At the PBE+U level, Tb<sub>3</sub>Eu<sub>2</sub>BSi<sub>3</sub> in P6<sub>3</sub>/mcm shows a unit-cell volume (Z = 2) of 433.8 Å³ and a volume per atom of 24.10 Å³.
According to PBEsol, InSnO<sub>3</sub>Br in Pmmm has a unit-cell volume of 94.91 Å³ and a number of formula units Z of 1.
At the r²SCAN level, HfCrSn<sub>2</sub> in Pmmm shows a unit-cell volume of 83.48 Å³, a number of formula units Z of 1 and a volume per atom of 20.87 Å³.
According to revPBE+D3(BJ), Cd<sub>2</sub>HgSSe<sub>2</sub> in I-4m2 has a unit-cell volume of 329.7 Å³ and a number of formula units Z of 2.
At the rev-vdW-DF2 level, Pb5Se3Te2 in C2/m shows a unit-cell volume of 653.8 Å³, a number of formula units Z of 2 and a volume per atom of 32.69 Å³.
According to r²SCAN, Ge<sub>3</sub>Sn<sub>5</sub> in P-43m has a unit-cell volume of 243.1 Å³ and a number of atoms in the cell of 8.
According to r²SCAN+rVV10, Pb<sub>6</sub>CdSe<sub>7</sub> in I4/mmm has a unit-cell volume of 788.6 Å³ and a number of formula units Z of 2.
According to SCAN+rVV10, Ca<sub>2</sub>SrWO<sub>6</sub> in C2/m has a unit-cell volume (20 atoms) of 279.1 Å³.
At the AM05 level, Zn2GeSiN4 in I-42m shows a unit-cell volume of 172.3 Å³ and a number of atoms in the cell of 16.
According to PBEsol, Ba<sub>2</sub>CN<sub>2</sub>BrI in Cm has a unit-cell volume of 388.2 Å³, a number of formula units Z of 2 and a volume per atom of 27.73 Å³.
At the r²SCAN level, Ti4Ta2PtAu3C4 in R-3m shows a unit-cell volume (hexagonal axes) of 1138 Å³, a number of formula units Z of 6 and a volume per atom of 13.55 Å³.
At the rev-vdW-DF2 level, TaMo<sub>3</sub>Te<sub>8</sub> in P-6m2 shows a unit-cell volume (12 atoms) of 308.8 Å³.